DFT results

Q: What does r²SCAN give for tetragonal LaRhZnGe2 in I-4m2?
A: The volume of the unit cell is 189.6 Å³, the number of formula units Z is 2 and the volume per atom is 18.96 Å³.

Q: What does r²SCAN give for triclinic Zr7SnO16 in P1?
A: The cell volume V is 283.9 Å³ and the number of formula units Z is 1.

Q: What does MACE-MPA-0 (machine-learned potential) give for cubic ReRhCoSi in F-43m?
A: The unit cell volume (Z = 4) is 209.6 Å³.

Task: estimate the HISS result for orthorhombic La2Cu2Sn in Cmmm.
Answer: volume of the unit cell (10 atoms) 246.3 Å³ and volume per atom 24.63 Å³

Q: What does SevenNet-l3i5 (machine-learned potential) give for monoclinic NaLiY2S4 in Cm?
A: The unit cell volume is 347.5 Å³, the number of formula units Z is 2 and the volume per atom is 21.72 Å³.

Task: estimate the r²SCAN result for monoclinic TlHfF7 in P2_1.
Answer: volume of the conventional unit cell 265.7 Å³ and number of atoms in the cell 18

Q: What does PET-OMAD-S (machine-learned potential) give for trigonal InGaN2 in P3m1?
A: The unit-cell volume (4 atoms) is 53.74 Å³.

Task: estimate the PET-OMat-S+D3(BJ) (machine-learned potential) result for monoclinic BiNbCl8 in C2/m.
Answer: cell volume V (Z = 2) 568.4 Å³